First-principles data

DFT (r2SCAN) gives SnNb3S6 [P-31m, trigonal] a magnetic moment of 0.00 μB per formula unit. DFT-PBEsol gives CdTiH3F3 [Pmmm] a magnetic moment of 0.39 μB per formula unit. r2SCAN+U predicts that Be3Fe4Si3O12Se [P2, monoclinic] has a magnetic moment of 0.00 μB per formula unit. DFT (r2SCAN) predicts that TiCo3Ni5 [Imm2, orthorhombic] (remark: doubtful; another spin order may be lower) has a magnetic moment of 6.65 μB per formula unit. r2SCAN+D4 gives AsCl2F [P21/m, monoclinic] a magnetic moment of 0.00 μB per formula unit. DFT-PBE predicts that KMnCr2Te3 [P21/m] has a magnetic moment of 0.00 μB per formula unit. DFT (r2SCAN) gives Ca2Pd2H [I4/mmm, tetragonal] a magnetic moment of 0.00 μB per formula unit. DFT (r2SCAN) gives Sr2Ir2O7 [Fd-3m, cubic] a magnetic moment of 1.02 μB per formula unit. DFT-PBEsol predicts that L21 MnNi2Ge has a magnetic moment of 3.84 μB per formula unit. r2SCAN+rVV10 gives TbIrIn [P-62m, hexagonal] (remark: 4f moments left out) a magnetic moment of 0.00 μB per formula unit. DFT-PBE gives Ti5Rh [C2/m, monoclinic] a magnetic moment of 0.00 μB per formula unit. hybrid DFT (HSE06) predicts that molybdenum dioxide [C2/m, monoclinic] has a magnetic moment of 2.00 μB per formula unit. DFT (r2SCAN) gives Cr5Pb [Cmmm, orthorhombic] (remark: doubtful: it relaxed to a cell whose proportions differ from the given one's by over 8%; another spin order may be lower) a magnetic moment of 3.42 μB per formula unit. DFT (r2SCAN) gives CsPaO3 [C2/m] a magnetic moment of 0.00 μB per formula unit. DFT (r2SCAN) gives BaCa14La [P4/mmm] a magnetic moment of 0.00 μB per formula unit. DFT (r2SCAN) predicts that ScMoB4 [R-3m, rhombohedral] has a magnetic moment of 0.00 μB per formula unit. r2SCAN+rVV10 predicts that Zn4In2AsPTe4 [Pmm2, orthorhombic] has a magnetic moment of 0.00 μB per formula unit. r2SCAN+rVV10 predicts that Ba4GaSb3O12 [I41/amd, tetragonal] has a magnetic moment of 0.00 μB per formula unit. HSEsol gives KSnP [R-3m] a magnetic moment of 0.00 μB per formula unit. AM05 predicts that Mn5Si3O12 garnet has a magnetic moment of 3.0 μB per formula unit. DFT (r2SCAN) predicts that CuNb2CS2 [P3m1, trigonal] has a magnetic moment of 0.00 μB per formula unit. HSE06+D3 predicts that TlOBr [Pmmn, orthorhombic] has a magnetic moment of 0.00 μB per formula unit. r2SCAN+rVV10 predicts that BiAl(BO3)2 [R-3, rhombohedral] has a magnetic moment of 0.00 μB per formula unit. DFT-PBEsol predicts that PdHf3O8 [P2, monoclinic] has a magnetic moment of 0.00 μB per formula unit. DFT-PBE gives AgCo [P-6m2, hexagonal] (remark: another spin order may be lower) a magnetic moment of 1.71 μB per formula unit. DFT (r2SCAN) gives Zr3BeB5 [P-62m, hexagonal] a magnetic moment of 0.00 μB per formula unit. DFT (r2SCAN) gives Rh2O3(II)-type gallium oxide a magnetic moment of 0.00 μB per formula unit. DFT (r2SCAN) gives Sc2Ni3Ru [P63/mmc, hexagonal] (remark: the magnetic order is undecided) a magnetic moment of 0.46 μB per formula unit. r2SCAN+rVV10 gives Sc4GeTe4 [P21/m, monoclinic] a magnetic moment of 0.00 μB per formula unit. HSE06+D3 predicts that InAsS3 [Cmc21, orthorhombic] has a magnetic moment of 0.00 μB per formula unit. DFT (r2SCAN) gives TiGa [Pnma, orthorhombic] a magnetic moment of 0.00 μB per formula unit. DFT (r2SCAN) predicts that NiCu [P-6m2, hexagonal] (remark: doubtful) has a magnetic moment of 0.25 μB per formula unit.